DFT (PBEsol) gives ordered Hf0.2Zr0.8Zn [P4/mmm] a unit cell volume (10 atoms) of 177.3 Å³ and a volume per atom of 17.73 Å³. r2SCANh predicts that YFe2O5 [Pbam] has a volume of the unit cell of 346.2 Å³ and a number of atoms in the cell of 32. SevenNet-l3i5 (machine-learned potential) gives CoPtAl2 [P1] a unit cell volume of 214.3 Å³ and a number of formula units Z of 4. PET-OMat-S (machine-learned potential) gives CdSiN2 [I-4m2] a unit cell volume (8 atoms) of 162.1 Å³. r2SCAN meta-GGA predicts that MnAu2 [I4/mmm] has a conventional cell volume of 100.4 Å³, a number of atoms in the cell of 6 and a volume per atom of 16.74 Å³. r2SCAN meta-GGA gives CeOs2Si2 [I4/mmm] a unit-cell volume of 172.4 Å³ and a number of atoms in the cell of 10. r2SCAN meta-GGA predicts that CaLaNi2C4 [Amm2] has a conventional cell volume of 210.6 Å³, a number of atoms in the cell of 16 and a volume per atom of 13.16 Å³. r2SCAN meta-GGA predicts that GeCSi6 [Cm] has a unit cell volume (16 atoms) of 282.4 Å³. r2SCAN meta-GGA gives Ba3Mg3In2Ga [P-62m] a conventional cell volume of 294.5 Å³ and a number of formula units Z of 1. HSE06 hybrid DFT gives SbGaO3 [Pcca] a volume of the conventional unit cell of 269.7 Å³ and a number of formula units Z of 4. rVV10 predicts that BiSb3Te6 [Cm] has a unit cell volume of 707.5 Å³ and a number of formula units Z of 2. r2SCAN meta-GGA predicts that Mg2Co2O(OH)7 [P1] has a cell volume (19 atoms) of 145.5 Å³ and a volume per atom of 7.660 Å³. r2SCAN meta-GGA predicts that Ta2WFe [P4/mmm] has a conventional cell volume of 62.92 Å³ and a number of formula units Z of 1. PBE+D3(BJ) gives SnPtSe4 [P2/m] a volume of the conventional unit cell (Z = 1) of 134.4 Å³. HSE12s+SOC predicts that ordered PbGe1.5Si1.5 [Pm] has a unit cell volume of 201.8 Å³ and a number of atoms in the cell of 8. PET-OMat-S+D3(BJ) (machine-learned potential) gives Cs2Ge3Te5 [C2/m] a cell volume V of 749.7 Å³ and a number of atoms in the cell of 20.